DFT results

r2SCAN meta-GGA gives Sc5As4Te (Immm) a H2 mass uptake (step 1) of 0.15 %.